Formula & Symmetry & Case & Method & Remark & Result & experiment \\
\hline
hexagonal VTe₂ (vanadium telluride) & P6̄m2 & - & HSEsol & - & calculated bandgap 0.5 eV & - \\
orthorhombic NaGaO₂ (sodium gallium oxide) & Pna2₁ & Mn atom occupying a Ga lattice site & r²SCAN with HSE06 band edges & - & zero-phonon line for hole capture in charge state 0 2.35 eV; lattice relaxation energy for hole capture by the 0 charge state 1.15 eV; average phonon energy for hole capture in charge state 0 67 meV; lower limit on the Huang–Rhys factor for hole capture by a center of charge 0 17.1; classical hole capture barrier from the configuration coordinate diagram (initial charge 0) 0.32 eV; PL peak position for radiative hole capture by the 0 charge state 1.20 eV & - \\
rhombohedral Mg-Au-Al compound MgAu₁₂Al₆ & R3̄ & - & DFT-r2SCAN & - & ε′(633 nm) -14; imaginary permittivity ε″ at 633 nm 19 & - \\
InSe(0001) [P6₃/mmc]/CuAlSe₂(110) [I4̄2d] & - & - & r²SCAN+rVV10 with HSE06 band edges & - & valence band discontinuity ΔEv (positive if higher in InSe) 0.43 eV; conduction band discontinuity ΔEc (positive if higher in InSe) -0.75 eV & - \\
Zr3Ir2Si3 & Cmcm & - & DFT-r2SCAN & - & zirconium 4d occupation number per atom 3.1; band center ε_4d − EF of occupied Zr states -2.32 eV; iridium 5d occupation number per atom 8.1; band center ε_5d − EF of occupied Ir states -3.60 eV; silicon 3p occupation number per atom 2.9; band center ε_3p − EF of occupied Si states -3.93 eV & - \\
triclinic AgBSe₂ & P1̄ & - & r²SCAN + SOC & The undoped crystal's own electrons and holes change the coefficient by 10 μV/K or more up to 10¹⁸ per cm³ at 900 K, and the second set's often at heavier doping and lower temperature too. Those values hang on the gap, and on giving electrons and holes the same relaxation time. r2SCAN usually makes a gap too narrow. HSE06 gives these bands a gap of 1.67 eV & intrinsic conductivity normalised by the scattering time τ along the axis of highest σ at 600 K 0.00017 ×10¹⁸ per Ω m s; intrinsic conductivity normalised by the scattering time τ along the axis of highest σ at 900 K 0.013 ×10¹⁸ per Ω m s; σ2/τ (undoped, 600 K) 9.1e-05 ×10¹⁸ per Ω m s; σ2/τ (undoped, 900 K) 0.0063 ×10¹⁸ per Ω m s; undoped σ/τ along the least conducting axis at 600 K 3.1e-05 ×10¹⁸ per Ω m s; undoped σ/τ along the least conducting axis at 900 K 0.0023 ×10¹⁸ per Ω m s & - \\
monoclinic Ti₃Ni₃PtAs₄ (titanium nickel platinum arsenide) & Cm & - & DFT-r2SCAN & - & calculated minimum direct energy gap 0.955 eV & - \\
triclinic C₂H₆BiN₉OS & P1̄ & free holes & r²SCAN + SOC & - & S at carrier concentration 1e+18 cm⁻³ and T = 300 K 653 μV K⁻¹; S at carrier concentration 1e+19 cm⁻³ and T = 300 K 455 μV K⁻¹; S at carrier concentration 1e+20 cm⁻³ and T = 300 K 258 μV K⁻¹; S at carrier concentration 1e+21 cm⁻³ and T = 300 K 74 μV K⁻¹ & - \\
TlWH2Cl8 & P-1 & - & r²SCAN+U+rVV10 shifted to the HSE06 gap & - & n∞ 2.12; high-frequency dielectric constant 4.48; RI at 589 nm 2.31; optical anisotropy Δn in the long-wavelength limit 0.174; birefringence value (Δn) at λ = 589 nm 0.258; direct-transition absorption onset at α = 1 × 10⁴ cm⁻¹ 1.44 eV & - \\
tetragonal MgGaAlS₄ (magnesium gallium aluminum sulfide) & I4̄ & - & DFT-r2SCAN & - & first-order pressure coefficient of the electronic gap 117 meV/GPa; calculated bandgap volume deformation potential αV -5.20 eV; calculated derivative of the smallest direct gap with respect to ln V -4.42 eV; B 44.5 GPa & - \\
orthorhombic Ca-Pd-Au compound Ca₆PdAu₅ & Cmmm & - & DFT-r2SCAN & - & C11 89.2 GPa; C12 37.4 GPa; C13 44.3 GPa; C22 87.6 GPa; C23 44.1 GPa; C33 80.6 GPa & - \\
alpha-CdO₄S & - & - & PBE0 & - & calculated bandgap 6.0 eV & - \\
monoclinic BaBi₂Ga₂O₇ (barium bismuth gallium oxide) & C2 & - & DFT-r2SCAN & - & electron effective mass for density of states calculations 2.1 mₑ; effective density of states in the conduction band at room temperature 7.5e+19 per cm³; energy separation between the two lowest conduction bands 1.03 eV; effective mass (holes) 4.8 mₑ; hole DOS mass mdh 9.0 mₑ; effective DOS Nv (T = 300 K) 6.8e+20 per cm³ & - \\
orthorhombic Ba-Pd-Sn compound BaPdSn₄ & Cmcm & - & DFT-r2SCAN & - & nearest-neighbour bond length d(Pd–Sn) 2.67 angstrom; shortest Sn–Sn distance 3.02 angstrom; nearest-neighbour bond length d(Ba–Sn) 3.46 angstrom & - \\
AuIn3As2Te2 & P-4m2 & - & DFT-r2SCAN & - & V/N 31 Å³ per atom & - \\
tetragonal SrRuO₄ (strontium ruthenium oxide) & I4₁/amd & - & DFT-HSE06 & - & high-frequency dielectric constant 3.27; optical refractive index 1.81; Δn 0.128; below-bandgap Fresnel reflectance 0.083; electronic dipole polarizability 10.2 Å³ per formula unit & - \\
TiTa2B2 & P4/mbm & - & DFT-r2SCAN & - & density of states at the Fermi level 0.58 per eV per atom & - \\
C36H36N2O3Zn & C2 & - & r²SCAN+rVV10 & - & valence-band separation Ev1 − Ev2 0.08 eV & - \\
monoclinic Tl₂ErYSe₄ (thallium erbium yttrium selenide) & P2/m & - & r²SCAN+rVV10 & - & me* 0.93 mₑ & - \\
Ta2O5 & Cm & Sm on Ta's site, site 2a at 0.48 0 0.45, in the growth that favours it most & r²SCAN with HSE06 band edges & - & defect formation energy at the valence band maximum (q = +2) 3.88 eV; defect formation energy at the valence band maximum (q = +1) 5.29 eV; defect formation energy at the valence band maximum (q = 0) 6.54 eV; defect formation energy at the valence band maximum (q = -1) 6.62 eV; defect formation energy at the valence band maximum (q = -2) 7.66 eV & - \\
orthorhombic C₂H₅Cl₃O & Pca2₁ & - & r²SCAN+rVV10 & - & mh* along c 17 mₑ; hole mass along the b-axis 41 mₑ & - \\
tetragonal CaCuO₂ (calcium copper oxide) & P4/mmm & ε_biax = -1.6% in the (110) plane & PBEsol+DMFT & - & maximum long-time d-shell magnetic moment in the paramagnetic phase 0.224 μ_B; largest equal-time local magnetic moment of any d shell 0.790 μ_B; quasiparticle mass enhancement 2.012 & - \\
β-Bi₂O₃ & - & - & DFT-r2SCAN & - & unit-cell parameter a 7.851 angstrom; lattice constant c 5.625 angstrom; crystallographic density Dx 8.926 g/cm^3; average nearest-neighbor distance 2.120 angstrom; d_min(O–first shell) 2.114 angstrom; d_max from O to its first coordination shell 2.384 angstrom & a = 7.743, c = 5.631 Å (β), density = 9.14 g/cm³ (β, tetragonal) \\
monoclinic Y-Pd-In compound YPd₈In₂ & C2/m & - & DFT-r2SCAN & - & R(450 nm) 50 %; R(550 nm) 54 %; R(633 nm) 57 %; R(650 nm) 58 % & - \\